Simulation summary

crystal & symmetry & system & method & remark & result & measured \\
\hline
Ba2AuAl & R3m & - & r²SCAN+rVV10 & - & net magnetic moment μ 0.16 μ_B/atom & - \\
Ir2CoPt & P4mm & spins 90° spiral & DFT-PBEsol & - & N(E) within ~0.4 eV of EF 1.288 states/eV per atom; largest single-site spin moment (m_max) 1.251 Bohr magnetons & - \\
cubic SrN2O6(100)/orthorhombic MoO3(100) junction & - & - & r²SCAN+rVV10 with HSE06 band edges & - & valence band discontinuity ΔEv (positive if higher in the film) 0.42 eV; conduction band discontinuity ΔEc (positive if higher in the film) 2.99 eV & - \\
SrIrSn2 & P21/m & 193Ir Mössbauer resonance & DFT-r2SCAN & - & Ir Mössbauer isomer shift with respect to iridium metal 0.13 mm/s & - \\
WPd6Au & P4/mmm & - & DFT-r2SCAN & - & small-sphere absorption in water over the 400–700 nm range 9.4 μm²/μm³; small-sphere absorption in water over the 700–1350 nm range 2.2 μm²/μm³ & - \\
zircon-type terbium phosphate & - & - & revPBE & without LO-TO splitting & highest Γ-point phonon frequency 993 1/cm & highest zone-centre phonon = 1049 cm⁻¹ (zircon, single crystal, 298 K, highest Raman-active mode, B1g internal; 11 of 12 expected Raman modes observed, polarized Raman) \\
ordered CdTe0.25Se0.75 & R3m & - & r²SCAN+rVV10 & - & specific heat cv at 298 K 0.237 J g⁻¹ K⁻¹ & - \\
TlIn2TaCl8 & P-1 & - & r²SCAN+rVV10 & - & calculated min. direct gap 1.25 eV; calculated energy gap including spin-orbit interaction 1.05 eV & - \\
amorphous IWO (In:W = 82:18) & - & - & r²SCAN+rVV10 & a learned potential made the glass & density d 7.05 g/cm^3 & - \\
PbFCl-type neodymium oxychloride & - & CB electrons & DFT-HSE06 & - & peak τ-scaled power factor σS²/τ at 300 K 3.0 ×10¹⁰ W/(m K² s); peak τ-scaled power factor σS²/τ at 600 K 21 ×10¹⁰ W/(m K² s); peak τ-scaled power factor σS²/τ at 900 K 45 ×10¹⁰ W/(m K² s) & - \\
Y8CuAl3(0001) & P63mc & terminated by a half-occupied layer of Y, with 3 Y and 3 Al beneath & DFT-r2SCAN & - & WF 2.98 eV & - \\
CaTi4Rh5(001) & P4/mmm & - & DFT-r2SCAN & - & surface formation energy 0.83 J m⁻² & - \\
ScLiSe2 & P-3m1 & - & DFT-PBEsol & - & cell volume per atom 19.9 Å³/atom & - \\
Ac4RhPtBr2 & P2/m & - & r²SCAN+rVV10 & - & small-sphere absorption in water over the 400–700 nm range 22 μm²/μm³; small-sphere absorption in water over the 700–1350 nm range 7.7 μm²/μm³ & - \\
Cr2Co3Ir3 & P-6m2 & - & DFT-r2SCAN & - & ε″ (interband, 3 eV) 21; ε″ (interband, 5 eV) 7.9 & - \\
CoAgZn6 & Pmm2 & - & DFT-r2SCAN & - & cell volume per atom 13.8 Å³/atom & - \\
Mg3ZrIr4 & P4/mmm & Pt substitutional on Ir, 1 in 16 & DFT-HSE06 & - & substitution energy -0.98 eV & - \\
MgBrAt & C2/m & atomically thin sheet, 1 layer & r²SCAN+D4+SOC & - & valence band maximum below the vacuum level 5.43 eV & - \\
CaZn2In & Pmma & - & DFT-r2SCAN & - & reflectance at 450 nm 65 %; reflectance at 550 nm 67 %; reflectance at 633 nm 66 %; reflectance at 650 nm 66 % & - \\
Pu (plutonium) & Fddd & (010) face, 4.1 Å film & MS-B86bl & doubtful: it includes the strain energy of another functional's geometry & surface formation energy 2.31 J m⁻² & - \\
NbCoNiSi2 & F222 & - & rMS-RPBEl & - & N(E) within ~0.4 eV of EF 0.516 states/eV per atom; spin polarization P close to the Fermi level 12.03 %; largest single-site spin moment (m_max) 0.556 Bohr magnetons & - \\
Sr2OTe & Cmcm & Br substituting for Te, 1 in 8 & DFT-r2SCAN & - & calculated widest DOS gap near the Fermi level EF 1.895 eV; calculated energy separation between the highest filled and lowest empty states 0.000 eV & - \\
Ba2AlCrTe5 & Cmc21 & - & r²SCAN+rVV10 shifted to the HSE06 gap & - & zero-frequency electronic refractive index 2.91; optical permittivity ε_opt 8.44; n at 589 nm 2.90; long-wavelength refractive-index anisotropy 0.198; birefringence Δn at 589 nm 0.188; optical absorption edge at 1 μm⁻¹ (direct transitions only) 1.16 eV & - \\
RbGeP & Cm & - & r²SCAN+rVV10 shifted to the HSE06 gap & - & calculated absorption threshold measured from the band-gap energy 0.08 eV; optical absorption edge at 10 μm⁻¹ (direct transitions only) 3.04 eV; α_direct at λ = 589 nm 0.00 per μm; limiting efficiency of a 0.5-micrometre-thick solar cell based on the direct absorption spectrum 8.1 % & - \\